DFT results

[r2SCAN+rVV10] Nb2ZnSbTe3 [Pm, no. 6]: magnetic moment per atom = 0.00 μB/atom
[r2SCAN with the gap of HSE06, with independent particles] chalcopyrite ZnGeAs2: largest principal static electronic refractive index n(0) = 3.51, Wemple–DiDomenico oscillator energy = 3.2 eV
[r2SCAN+rVV10] SrPdIn2 [Cmcm]: E_f = -0.70 eV per atom
[r2SCAN+rVV10] Ga3AsTeSe2 [Cm, no. 8]: occupied As 4p band centre relative to the VBM = -3.43 eV, tellurium 5s occupation number per atom = 1.7, occupied Te 5s band centre relative to the VBM = -11.26 eV, tellurium 5p occupation number per atom = 4.1, occupied Te 5p band centre relative to the VBM = -3.03 eV, selenium 4p occupation number per atom = 4.4
[r²SCAN] a-Sc0.7Zr0.3ON0.43 in contact with Ge (remark: a learned potential made the glass; this method failed its lab check): gate insulator density ρ_ins = 4.227 g/cm³, insulator ε_∞ = 5.206
[r2SCAN+rVV10] SnZrSe3 [Pnma, no. 62]: zirconium 4d occupation number per atom = 2.6, tin 5s occupation number per atom = 1.8, occupied Sn 5s band centre relative to the VBM = -5.51 eV, tin 5p occupation number per atom = 1.8, selenium 4p occupation number per atom = 4.5, occupied Se 4p band centre relative to the VBM = -2.58 eV
[r²SCAN] AgLaCaSi3 [Fmmm, no. 69]: imaginary part of the dielectric constant due to interband transitions at 3 eV = 16, imaginary part of the dielectric constant due to interband transitions at 5 eV = 8.7
[r2SCAN + SOC] BaSi4O9 [P-6c2], holes: Seebeck coefficient (1e+18 cm⁻³ doping, 300 K) = 692 uV/K, Seebeck coefficient (1e+19 cm⁻³ doping, 300 K) = 494 uV/K, Seebeck coefficient (1e+20 cm⁻³ doping, 300 K) = 295 uV/K, Seebeck coefficient (1e+21 cm⁻³ doping, 300 K) = 103 uV/K